First-principles data

Co2NiSi6 (Cmcm) by DFT (PBE) → unit cell volume 465.3 Å³, number of atoms in the cell 36
NiAgBi4 (P4/mmm) by r²SCAN+rVV10 → unit cell volume (Z = 1) 157.5 Å³
rock-salt lanthanum monophosphide by DFT (PBEsol) → unit cell volume (Z = 4) 213.7 Å³
Hg2AuNbF6 (P-31m) by vdW-DF3-opt2 → unit cell volume (Z = 1) 158.2 Å³
HfCoGe (Pnma) by DFT (r2SCAN) → unit cell volume 181.3 Å³, number of formula units Z 4
Ge5C7 (Cm) by DFT (PBEsol) → unit cell volume 293.7 Å³, number of atoms in the cell 24
Li3Te2 (C2) by DFT (r2SCAN) → unit cell volume (Z = 8) 988.8 Å³
Ca2NiH4 (Cmmm) by PET-OMat-S (machine-learned potential) → unit cell volume (Z = 4) 351.5 Å³, volume per atom 12.55 Å³
β-copper monochloride by MACE-MPA-0 (machine-learned potential) → unit cell volume 80.25 Å³, number of atoms in the cell 4
Sn3NiN (Cmcm) by hybrid DFT (HSE06) → unit cell volume 343.3 Å³, number of atoms in the cell 20
ScPd6Te (P4/mmm) by DFT (LDA) → unit cell volume (8 atoms) 123.1 Å³, volume per atom 15.38 Å³
IrGa2 (Immm) by r²SCAN-L → unit cell volume 87.09 Å³, number of atoms in the cell 6
Mn2ReCdGe2 (Cccm) by hybrid DFT (HSE06) → unit cell volume 444.8 Å³, number of formula units Z 4
AgTaO3 (silver tantalate) (Pm-3m) by DFT (PBEsol) → unit cell volume (Z = 1) 61.86 Å³, volume per atom 12.37 Å³
Ti2WRh (P4/mmm) by BLYP → unit cell volume 64.50 Å³, number of atoms in the cell 4, volume per atom 16.13 Å³
Cu2Al3 (P-3m1) by DFT (r2SCAN) → unit cell volume (5 atoms) 72.70 Å³
PbTiTe3 (Amm2) by DFT (PBE) → unit cell volume 335.7 Å³, number of formula units Z 2, volume per atom 33.57 Å³
Fe11Ti5O24 (P1) by r²SCAN+U → unit cell volume 416.4 Å³, number of formula units Z 1, volume per atom 10.41 Å³
InAl5P3As3 (Cm) by DFT (PBE) → unit cell volume 552.6 Å³, number of formula units Z 2
Sr2CuZnO4 (P4/mmm) by DFT (PBEsol) → unit cell volume (Z = 1) 124.5 Å³
CaZn2CoTe4 (Cm) by DFT (r2SCAN) → unit cell volume 1757 Å³, number of atoms in the cell 64
Ac3NpO6Cl3 (P6_3/m) by DFT (r2SCAN) → unit cell volume 476.3 Å³, number of formula units Z 2
Y3Ru2Pd (P4/mmm) by DFT (r2SCAN) → unit cell volume 120.7 Å³, number of formula units Z 1, volume per atom 20.11 Å³
Ag2Co2GeO6 (C2/m) by r²SCAN+U → unit cell volume 245.7 Å³, number of formula units Z 2, volume per atom 11.17 Å³
ZnS2C2Se6F6 (R-3) by rev-vdW-DF2 → unit cell volume (hexagonal axes, Z = 3) 1022 Å³
Na2In2GeS6 (Cc) by revPBE → unit cell volume 1237 Å³, number of atoms in the cell 44
Zn4HgTe5 (R3m) by DFT (r2SCAN) → unit cell volume (hexagonal axes) 896.5 Å³, number of formula units Z 3
BiFe3O6 (Pc) by r²SCAN+U+rVV10 → unit cell volume (80 atoms) 886.4 Å³, volume per atom 11.08 Å³
LiPt6Sb (Fm-3m) by DFT (r2SCAN) → unit cell volume (32 atoms) 494.7 Å³
AgHTeO3 (P2_1) by r²SCANh → unit cell volume 174.0 Å³, number of atoms in the cell 12, volume per atom 14.50 Å³
AlAuB4 (P6/mmm) by MS2 → unit cell volume (6 atoms) 56.70 Å³
TaP (P-62m) by PET-OMat-S (machine-learned potential) → unit cell volume 107.8 Å³, number of formula units Z 3